[r²SCAN] Sc2Mo (#12): unit cell volume (12 atoms) = 250.8 Å³, volume per atom = 20.90 Å³
[SCAN+rVV10] ordered Hf0.5Ti0.5S2 (#15): unit cell volume = 497.7 Å³, number of atoms in the cell = 24, volume per atom = 20.74 Å³
[r2SCAN+U] MnWO5 (#2): unit cell volume = 146.6 Å³, number of formula units Z = 2
[r²SCAN] Nb3Ni5Sb5 (#5): unit cell volume (Z = 2) = 508.8 Å³
[r²SCAN] Pd3S2 (#155): unit cell volume (hexagonal axes, 15 atoms) = 257.6 Å³, volume per atom = 17.18 Å³
[r²SCAN] Ba2PtPdPb4 (#38): unit cell volume = 462.8 Å³, number of formula units Z = 2
[HSEsol] LiSr2AgO4 (#123): unit cell volume (Z = 1) = 107.0 Å³, volume per atom = 13.37 Å³
[r²SCAN] Hf3AuN (#221): unit cell volume = 84.32 Å³, number of atoms in the cell = 5
[GFN1-xTB (tight binding)] MoSSe (#187) (remark: doubtful: it relaxed to a cell whose proportions differ from the given one's by over 8%): unit cell volume = 113.9 Å³, number of formula units Z = 2
[r²SCAN] Sr2CoO2Br2 (I4/mmm): unit cell volume = 280.1 Å³, number of formula units Z = 2
[r²SCAN] Sc3RuIr2Ga3 (#189): unit cell volume = 148.9 Å³, number of formula units Z = 1
[MACE-MPA-0 (machine-learned potential)] Li2Sc2SiGe3O12 (#1): unit cell volume = 245.9 Å³, number of formula units Z = 1
[PBEsol] Au2ZnSiS4 (#7): unit cell volume (Z = 2) = 342.4 Å³
[MACE-MPA-0 (machine-learned potential)] KNaZnO2 (C2/c): unit cell volume = 316.5 Å³, number of formula units Z = 4, volume per atom = 15.83 Å³
[r2SCAN+D3(BJ)-ATM] Ca6SeTe5 (C2/m): unit cell volume (Z = 2) = 740.2 Å³
[r²SCAN] SbCr2AlO6 (R3): unit cell volume (hexagonal axes) = 315.9 Å³, number of formula units Z = 3
[rMS-RPBEl] SrMg2Au2Pb2 (#166): unit cell volume (hexagonal axes) = 530.0 Å³, number of atoms in the cell = 21
[r²SCAN] SrCaScAg4Ge3 (#24): unit cell volume (40 atoms) = 869.3 Å³
[r²SCAN] MgAl2SiO6 (P212121): unit cell volume (80 atoms) = 796.8 Å³
[EAM (force field)] Mg2NiAl (#194): unit cell volume (8 atoms) = 152.3 Å³
[LDA] PdGe2 (Cmce): unit cell volume = 406.7 Å³, number of formula units Z = 8, volume per atom = 16.94 Å³
[r²SCAN] BaZn2As2 (#164): unit cell volume = 120.4 Å³, number of atoms in the cell = 5
[PBEsol] IrGe (#62): unit cell volume = 123.4 Å³, number of atoms in the cell = 8
[PBEsol] Cd6MgHg5S6Te6 (#157): unit cell volume = 706.5 Å³, number of formula units Z = 1
[HSE06] Li2B2ZrO6 (R-3m): unit cell volume (hexagonal axes) = 367.5 Å³, number of formula units Z = 3
[r2SCAN+SOC] Li2AuGe (F-43m): unit cell volume (Z = 4) = 233.7 Å³
[r2SCAN+rVV10] P4S6 (P21/m): unit cell volume = 471.4 Å³, number of formula units Z = 2
[PBEsol] NiHg4 (Im-3m): unit cell volume (Z = 2) = 219.6 Å³
[WC] 2H-copper aluminum dioxide: unit cell volume (Z = 2) = 79.73 Å³, volume per atom = 9.967 Å³
[BEEF-vdW] Ca2MgRu2 (#71): unit cell volume = 224.9 Å³, number of atoms in the cell = 10, volume per atom = 22.49 Å³
[PET-OMat-S (machine-learned potential)] Cs4HfPbCl12 (#166): unit cell volume (hexagonal axes, 54 atoms) = 1890 Å³
[PBE] ordered In0.5Al0.5P0.5Sb0.5 (#156): unit cell volume = 336.3 Å³, number of atoms in the cell = 12, volume per atom = 28.02 Å³